| compound | symmetry | method | result |
|---|---|---|---|
| AlB3N2As2 | P3m1 | DFT (LDA) | volume of the conventional unit cell 98.21 Å³; number of formula units Z 1 |
| ST12 Ge | - | GFN1-xTB (tight binding) | volume of the conventional unit cell (12 atoms) 268.6 Å³; volume per atom 22.38 Å³ |
| Ba1 Hf2 O6 Sr1 | P4/mmm, No. 123 | DFT-r2SCAN | volume of the conventional unit cell (10 atoms) 141.4 Å³ |
| C2 V1 Zr1 | R-3m, No. 166 | PET-OMat-S (machine-learned potential) | volume of the conventional unit cell (hexagonal axes) 131.4 Å³; number of formula units Z 3 |
| Bi1 Sb3 Sc4 | Cmmm, No. 65 | AM05 | volume of the conventional unit cell 398.9 Å³; number of formula units Z 2; volume per atom 24.93 Å³ |
| Cu1 Ga1 La1 Sr1 | F-43m, No. 216 | rVV10 | volume of the conventional unit cell (16 atoms) 433.3 Å³ |
| Ge1 S4 Sb2 | I-4m2, No. 119 | DFT-PBEsol | volume of the conventional unit cell 312.7 Å³; number of formula units Z 2 |
| I10 Ru1 Y6 | P-1, No. 2 | r²SCAN+rVV10 | volume of the conventional unit cell 623.0 Å³; number of formula units Z 1 |
| vacancy-ordered double perovskite Rb2SnCl6 | Fm-3m, No. 225 | DFT-r2SCAN | volume of the conventional unit cell (Z = 4) 1044 Å³ |
| Ru3 Si3 V1 Zr2 | Amm2, No. 38 | SevenNet-0 (machine-learned potential) | volume of the conventional unit cell (Z = 2) 276.2 Å³ |
| Br2 Xe1 | Cmmm, No. 65 | r²SCAN+rVV10 | volume of the conventional unit cell 264.7 Å³; number of atoms in the cell 6 |
| Ge2 Sr1 | P-3m1, No. 164 | r²SCANh | volume of the conventional unit cell 75.81 Å³; number of formula units Z 1 |
| LiNaBr2 | P4/mmm | PET-OMAD-S (machine-learned potential) | volume of the conventional unit cell 273.3 Å³; number of formula units Z 3; volume per atom 22.78 Å³ |
| Y-124 (Ba2YCu4O8) | - | DFT-r2SCAN | volume of the conventional unit cell 402.9 Å³; number of formula units Z 2; volume per atom 13.43 Å³ |
| Rh2 Sn1 Y1 | I4/mmm, No. 139 | optB88-vdW | volume of the conventional unit cell 149.4 Å³; number of formula units Z 2 |
| O8 Sn1 Ti3 | Immm, No. 71 | MACE-MPA-0+D3(BJ) (machine-learned potential) | volume of the conventional unit cell 263.2 Å³; number of atoms in the cell 24; volume per atom 10.97 Å³ |
| Ge1 Mg2 O12 Pb3 V2 | I41/acd, No. 142 | r²SCAN+U | volume of the conventional unit cell (160 atoms) 2117 Å³ |
| AgCSO3F3 | R-3 | r²SCAN+rVV10 | volume of the conventional unit cell (hexagonal axes) 746.3 Å³; number of formula units Z 6 |
| MnFeZrGe2 | I-4m2 | SevenNet-l3i5 (machine-learned potential) | volume of the conventional unit cell 152.7 Å³; number of formula units Z 2 |
| Al1 Pt2 Ti1 | Fm-3m, No. 225 | PET-OMAD-S (machine-learned potential) | volume of the conventional unit cell 239.0 Å³; number of atoms in the cell 16 |
| Hf2 N1 Ta1 Ti1 | P4/mmm, No. 123 | DFT-r2SCAN | volume of the conventional unit cell (Z = 1) 82.27 Å³ |
| O3 W1 | Pm-3m, No. 221 | PET-OMAD-S (machine-learned potential) | volume of the conventional unit cell 55.13 Å³; number of formula units Z 1 |
| Cd1 Pb4 Sn2 Te8 Zn1 | I4/mmm, No. 139 | DFT-r2SCAN | volume of the conventional unit cell (32 atoms) 1040 Å³; volume per atom 32.51 Å³ |
| Mn3Pt | Pm-3m | MACE-MPA-0 (machine-learned potential) | volume of the conventional unit cell 53.91 Å³; number of atoms in the cell 4 |